Simulation summary

Q: What does r2SCAN shifted to the HSE06 gap give for ZrTiIr2Bi2 in Pm?
A: The refractive index at long wavelengths is 4.15, the electronic permittivity is 17.2, the refractive index at 589 nm is 5.35, the birefringence at long wavelengths is 0.010, the birefringence at 589 nm is 0.065 and the onset of direct absorption at 1 per μm is 1.15 eV.

Task: estimate the r2SCAN result for Ta2Cr4Ge3C3 in C2/c.
Answer: states at Fermi level with spin-orbit coupling 0.55 per eV per atom

Q: What does PBEsol+U give for GaV3O8 in Cm (remark: has imaginary modes)?
A: The electronic permittivity is 8.45, the refractive index is 2.91, the birefringence is 0.443, the reflectance below the gap is 0.238, the electronic polarisability is 23.2 Å³ per formula unit and the highest polar longitudinal frequency is 969 cm-1.

Q: What does r2SCAN give for Sc5Ga2Sn in I4/mcm?
A: The Curie Weiss temperature is 31 K.

Q: What does r2SCAN with HSE06 band edges give for Mg substituting for Al (MgAl) in AgAl3As2Se2 in P-4m2 (2f position, fractional coordinates 0.5, 0.5, 0.26)?
A: The transition level above valence band (0/-1) is 0.14 eV and the transition level below conduction band (0/-1) is 1.92 eV.

Task: estimate the r2SCAN result for the (100) surface of Y2Sc2CSn2 in I4/mmm (11.2 Å film).
Answer: mean distance to the nearest neighbour 2.564 Å, distance between the film's outermost nuclei 9.070 Å and shortest distance between two atoms 2.242 Å

Task: estimate the r2SCAN result for Zr3PdPt2InAl2 in Amm2.
Answer: volume 18.3 Å³ per atom

Q: What does r2SCAN give for EuAmV2O8 in I-4m2?
A: The states at the Fermi level per eV per atom of its element (Eu 5d) is 0.021, the states at the Fermi level per eV per atom of its element (Eu 4f) is 4.95, the states at the Fermi level per eV per atom of its element (Am 6d) is 0.037, the states at the Fermi level per eV per atom of its element (Am 5f) is 3.41, the states at the Fermi level per eV per atom of its element (V 3d) is 0.053 and the states at the Fermi level per eV per atom of its element (O 2p) is 0.082.

Q: What does HSE06+SOC give for free carriers (electrons) in HfSe2 in R-3m?
A: The Seebeck coefficient at 600 K (doping 1e+18 per cm³) is -619 μV/K, the Seebeck coefficient at 600 K (doping 1e+19 per cm³) is -422 μV/K, the Seebeck coefficient at 600 K (doping 1e+20 per cm³) is -230 μV/K and the Seebeck coefficient at 600 K (doping 1e+21 per cm³) is -82 μV/K.

Q: What does r2SCAN+U give for a (1 0 0)-oriented surface of Ag2VO(P2O7) in P21/c (terminated by O (out of AgO) over Ag (out of AgO) and OP)?
A: The surface energy is 0.55 J/m².

Q: What does LDA (VWN) give for ScIrCoGa in F-43m?
A: The density of states within about 0.2 eV of the Fermi level is 0.296 states/eV per atom and the mean Fermi velocity is 3.130 10⁵ m/s.

Task: estimate the HSE06 result for a Mg–Ge defect pair (MgAl–GeAl) in alpha-Al2O3 (remark: some electrons of Ge_Al–Mg_Al(-4) may be the host's own; some electrons of Ge_Al(-3) may be the host's own).
Answer: binding energy (positive if they attract) (Fermi level at the conduction band's bottom) -0.95 eV

Task: estimate the r2SCAN result for Ta4CrSi3 in I4/mcm.
Answer: highest zone-centre line's slope with pressure 3.25 cm⁻¹ per GPa, highest zone-centre line's Grüneisen parameter 1.41, highest Raman-active line's slope with pressure 3.25 cm⁻¹ per GPa, least Grüneisen parameter of a zone-centre line above 50 cm⁻¹ 0.55, bulk modulus under hydrostatic pressure 215 GPa and highest vibration at Γ, without the longitudinal shift 494 cm⁻¹

Q: What does r2SCAN+rVV10 give for KCeAgTe4 in Pmmn?
A: The band centre from the Fermi level (filled shells, Ce 4f) is -0.50 eV, the electrons per atom (filled shells, Te 5s) is 1.8, the band centre from the Fermi level (filled shells, Te 5s) is -11.08 eV, the electrons per atom (filled shells, Te 5p) is 4.4 and the band centre from the Fermi level (filled shells, Te 5p) is -2.65 eV.

Task: estimate the r2SCAN result for Nb2Ru3Pt3 in Pmmm.
Answer: energy of formation -0.54 eV per atom

Task: estimate the r2SCAN result for Ti2CoNi in P4/mmm.
Answer: bulk modulus 167 GPa